First-principles data

crystal, space group, system, functional, result
AgTiTeO6, C2/c, -, r²SCAN, second-order elastic constant C44 27.9 GPa; second-order elastic constant C55 30.4 GPa; second-order elastic constant C66 57.5 GPa; second-order elastic constant C15 9.6 GPa; second-order elastic constant C25 3.1 GPa; second-order elastic constant C35 14.5 GPa
interstitial H at the In0.25Ga0.75As/GaAs(001) interface, -, 1.56·10¹⁴ at./cm², r²SCAN, impurity segregation energy (interface minus bulk GaAs) -0.12 eV; impurity segregation energy (interface minus bulk In0.25Ga0.75As) 0.06 eV; partitioning energy (bulk In0.25Ga0.75As minus bulk GaAs) -0.17 eV; change in the band offsets of In0.25Ga0.75As relative to GaAs -0.02 eV
actinium neptunium oxide (Ac3NpO7), Cmcm, -, r2SCAN shifted to the HSE06 gap, "photon energy hν at the 1 per micron onset of direct absorption 3.74 eV; computed E_onset − E_g 0.64 eV; photon energy hν at the 10 per micron onset of direct absorption 5.64 eV; linear absorption coefficient (direct transitions, 589 nm) 0.00 per μm; ideal PCE at 0.5 μm absorber thickness (direct transitions only) 0.8 %"
niobium rhodium selenide (NbRhSe4), Pmn21, -, r2SCAN+rVV10, first-neighbor distance r(Nb–Se) 2.45 Å; first-neighbor distance r(Rh–Se) 2.48 Å
ordered Bi2Te1.5S1.5, R3m, "temperature: 600, bands: hse06, carriers: holes, doping: 19", "AMSET without the carriers' screening of phonons (r2SCAN's bands fitted to HSE06's, without spin-orbit coupling)", "AMSET-calculated hole mobility μ_h at 600 K 30 cm²/Vs; μ_h (AMSET, 600 K, second-best axis) 38 cm²/Vs; fraction of hole scattering due to polar phonons in the pure crystal at 600 K 92 %; inverse hole lifetime due to polar phonons in the impurity-free crystal at 600 K 109.8 per ps; AMSET-calculated mobility at 600 K for a hole concentration of 10¹⁹ cm⁻³ 26 cm²/Vs; AMSET-predicted p-type electrical conductivity at a carrier density of 10¹⁹ cm⁻³ and T = 600 K 42 S/cm"
Cs2Hg2ThI6, C2/m, -, r2SCAN+rVV10, first-neighbor distance r(Th–I) 3.08 Å; first-neighbor distance r(Hg–I) 3.60 Å; first-neighbor distance r(Cs–I) 3.87 Å
yttrium niobium carbide (YNb3C3), P1, -, r²SCAN, volume per atom 13.9 Å^3/atom
cesium rubidium magnesium arsenide (CsRbMg2As2), P4mm, -, LDA, volume per atom 28.1 Å^3/atom